Calculated properties

Ag₂HgSnSe₂Te₂ (space group Fmm2); GGA-PBEsol; unit cell volume (Z = 4) 961.3 Å³
wulfenite (lead molybdate) (space group I4₁/a); r²SCAN; cell volume (Z = 4) 359.0 Å³; volume per atom 14.96 Å³
GeSi₇ (space group P-4m2); PET-OMat-S (machine-learned potential); volume of the unit cell 166.2 Å³; number of formula units Z 1; volume per atom 20.77 Å³
Sr₂In₃Bi₂ (space group C2/m); r²SCAN; unit-cell volume (Z = 2) 452.5 Å³
SnHfGeSiO₈ (space group P2); GGA-PBE; unit-cell volume 126.2 Å³; number of atoms in the cell 12
bismuth diselenide (space group C2/m); r²SCAN+D3(BJ); conventional cell volume (24 atoms) 667.7 Å³
RuAg (space group R-3m); GGA-PBE; unit cell volume (hexagonal axes, Z = 3) 94.29 Å³
CaLaNi (space group I4mm); rMS-RPBEl; unit cell volume (6 atoms) 170.5 Å³